First-principles data

Calculations on Cs2SnCl2I2 (I4/mmm) with r²SCAN yield a cell volume of 602.2 Å³, a number of atoms in the cell of 14 and a volume per atom of 43.01 Å³.
With LDA, we obtain for SnPb7 (Pmm2) a cell volume of 293.0 Å³ and a number of atoms in the cell of 8.
With r²SCAN, we obtain for Nb3Cr2In (P-1) a cell volume of 1225 Å³ and a number of atoms in the cell of 72.
Calculations on TiVGe (I4/mmm) with LDA yield a cell volume of 172.1 Å³ and a number of atoms in the cell of 12.
With rVV10, we obtain for WSTe (P-3m1) a cell volume (6 atoms) of 134.3 Å³.
With PBEsol, we obtain for Ga4TiO8 (C2/m) a cell volume (26 atoms) of 291.8 Å³.
Calculations on β-Ca2SiO4 with r²SCAN yield a cell volume (Z = 4) of 343.3 Å³.
Calculations on Sr2Y2NaAgSe6 (Amm2) with MACE-MPA-0 (machine-learned potential) yield a cell volume (24 atoms) of 640.2 Å³.
With r2SCANh, we obtain for γ-Bi2WO6 a cell volume of 497.2 Å³, a number of formula units Z of 4 and a volume per atom of 13.81 Å³.
With PET-MAD-S 1.6 (machine-learned potential), we obtain for Sc2RuPd (Fm-3m) a cell volume (Z = 4) of 268.6 Å³.
With AM05, we obtain for rock-salt MgS a cell volume (Z = 4) of 140.0 Å³ and a volume per atom of 17.50 Å³.
With r²SCAN, we obtain for Ga2TeS (Fmmm) a cell volume of 817.2 Å³, a number of atoms in the cell of 32 and a volume per atom of 25.54 Å³.